formula & symmetry & method & result \\
\hline
tetragonal Ru₂CeP₂ & I4/mmm & DFT (r2SCAN) & cell volume (Z = 2) 161.5 Å³ \\
Ag2Br3Cl & Pm & rVV10 & cell volume 163.5 Å³; number of atoms in the cell 6 \\
rock-salt SnTe & Fm-3m & PBE+SOC & cell volume 267.1 Å³; number of atoms in the cell 8 \\
ZnCd$_{3}$S$_{2}$Se$_{2}$ & R3m & HISS & cell volume (hexagonal axes) 488.8 Å³; number of formula units Z 3 \\